Calculated properties

Ni₂FeO₄ (Fd-3m, cubic); r2SCAN; magnetic moment per formula unit 2.00 μB
MgSc₅Mn₃Ni₃ (Imm2, orthorhombic); r2SCAN (remark: another spin order may be lower); magnetic moment per formula unit 13.49 μB
NbV₂MoO₆ (R3, rhombohedral); SCAN (remark: doubtful; another spin order may be lower); magnetic moment per formula unit 3.0 μB
GdSi (Pnma); rev-vdW-DF2 (remark: in its own antiferromagnetic order); magnetic moment per formula unit 0.00 μB
GdAlO₃ perovskite; optB88-vdW (remark: in its own antiferromagnetic order); magnetic moment per formula unit 0.00 μB
Mn2GaO6 (Pnnm); r2SCAN (remark: the magnetic order is undecided); magnetic moment per formula unit 0.00 μB
W2Al3Si (C2221); r2SCAN; magnetic moment per formula unit 0.00 μB
Hg₂SnGeAs₄ (I-4, tetragonal); r2SCAN+rVV10; magnetic moment per formula unit 0.00 μB
EuIn₂Si₂ (P4mm, tetragonal); PBE (remark: another spin order may be lower); magnetic moment per formula unit 6.86 μB
VOF (P2₁/c, monoclinic); r2SCAN+U; magnetic moment per formula unit 0.00 μB
CoC₄N₂H₄I₂ (Cmmm, orthorhombic); r2SCAN+rVV10 (remark: another spin order may be lower); magnetic moment per formula unit 1.00 μB
Cu₁₆Zn₈Ge₇SiS₃₂ (P-42m, tetragonal); r2SCANh; magnetic moment per formula unit 0.00 μB
LiCrAsO (Pmma); r2SCAN; magnetic moment per formula unit 2.02 μB
Ti₂MoAl (Fm-3m, cubic); PBEsol; magnetic moment per formula unit 0.00 μB
V₂SbAsS₆ (Cm, monoclinic); WC (remark: another spin order may be lower); magnetic moment per formula unit 4.0 μB
MgH₂F₄ (R-3, rhombohedral); r2SCAN+rVV10; magnetic moment per formula unit 0.00 μB